Computed values

At the PBEsol+DMFT level, Rh2Ni in C2/m (on the lattice of Co2Ni) shows a Sommerfeld constant of 16.572 mJ/(mol K²).